DFT results

SnMgCu2Te4 (I-42m, No. 121), temperature: 300, carriers: electrons, doping: 19; r2SCAN meta-GGA; calculated band gap including spin-orbit coupling 0.22 eV
SnPdRhSc (F-43m, No. 216); r2SCAN meta-GGA; calculated band gap including spin-orbit coupling 0.00 eV
ScHfNi2Sb2 (I-42d); HSE06 hybrid DFT; calculated band gap including spin-orbit coupling 0.00 eV
Ca3Pt2Sb3 (Cmcm); r2SCAN meta-GGA; calculated band gap including spin-orbit coupling 0.00 eV
IrRu2ZrB (P4/mmm, No. 123); r2SCAN meta-GGA; calculated band gap including spin-orbit coupling 0.00 eV
Pt4Pd4Hf (I4/mmm, No. 139); r2SCAN meta-GGA; calculated band gap including spin-orbit coupling 0.00 eV
YHfIr2 (P4/mmm); r2SCAN meta-GGA; calculated band gap including spin-orbit coupling 0.00 eV
Hf2As2TeS (Imm2, No. 44); r2SCAN meta-GGA; calculated band gap including spin-orbit coupling 0.00 eV
Rh2PtTe2 (Ibam, No. 72); HSE06 hybrid DFT; calculated band gap including spin-orbit coupling 0.00 eV
Ni9SbAs2 (P4/mmm, No. 123); r2SCAN meta-GGA; calculated band gap including spin-orbit coupling 0.00 eV
AuCuTe2 (C2/m, No. 12); HSE06 hybrid DFT; calculated band gap including spin-orbit coupling 0.00 eV
Pt3PdSc2Si4 (P-4m2, No. 115); r2SCAN meta-GGA; calculated band gap including spin-orbit coupling 0.00 eV